[DFT (r2SCAN)] Ga₅Co₄Mn (space group P4/mmm, No. 123): percent expansion of the a axis for 1% volume expansion = 0.35, Δc/c_0 in percent at a ΔV/V_0 of 1% = 0.31
[DFT (r2SCAN)] Sr3Ge2O7 (space group I4/mmm): percent expansion of the a axis for 1% volume expansion = 0.34, Δc/c_0 in percent at a ΔV/V_0 of 1% = 0.31
[DFT (r2SCAN)] C54 TiGe2 (space group Fddd): percent expansion of the a axis for 1% volume expansion = 0.38, percent change in lattice parameter b per 1% change in volume = 0.42, Δc/c_0 in percent at a ΔV/V_0 of 1% = 0.20
[r²SCAN+rVV10] AgCdGaTe3 (space group Cm): percent expansion of the a axis for 1% volume expansion = 0.31, percent change in lattice parameter b per 1% change in volume = 0.39, Δc/c_0 in percent at a ΔV/V_0 of 1% = 0.28
[DFT (r2SCAN)] Al₉FeMg₃Si₅ (space group P6̄2m, No. 189): percent expansion of the a axis for 1% volume expansion = 0.31, Δc/c_0 in percent at a ΔV/V_0 of 1% = 0.38
[DFT (r2SCAN)] ZnCd₄S₅ (space group R3m, No. 160): percent expansion of the a axis for 1% volume expansion = 0.36, Δc/c_0 in percent at a ΔV/V_0 of 1% = 0.28
[r²SCAN+rVV10] Sn₃F₈ (tritin octafluoride) (space group P2₁/c, No. 14): percent expansion of the a axis for 1% volume expansion = 0.64, percent change in lattice parameter b per 1% change in volume = 0.22, Δc/c_0 in percent at a ΔV/V_0 of 1% = 0.11
[r²SCAN+U] monoclinic bismuth chromite: percent expansion of the a axis for 1% volume expansion = 0.32, percent change in lattice parameter b per 1% change in volume = 0.44, Δc/c_0 in percent at a ΔV/V_0 of 1% = 0.28
[DFT (r2SCAN)] Sc(H₂PO₄)₃ (scandium dihydrogen phosphate) (space group R3c, No. 161): percent expansion of the a axis for 1% volume expansion = 0.42, Δc/c_0 in percent at a ΔV/V_0 of 1% = 0.16
[DFT (r2SCAN)] ZnCu₂Sr₂O₂Se₂ (space group I4/mmm, No. 139): percent expansion of the a axis for 1% volume expansion = 0.21, Δc/c_0 in percent at a ΔV/V_0 of 1% = 0.58
[DFT (r2SCAN)] Al₄Pr₃Si₆ (space group P3̄m1, No. 164): percent expansion of the a axis for 1% volume expansion = 0.33, Δc/c_0 in percent at a ΔV/V_0 of 1% = 0.35
[DFT (r2SCAN)] Ti₂NiS₄ (space group C2/m, No. 12): percent expansion of the a axis for 1% volume expansion = 0.38, percent change in lattice parameter b per 1% change in volume = 0.31, Δc/c_0 in percent at a ΔV/V_0 of 1% = 0.35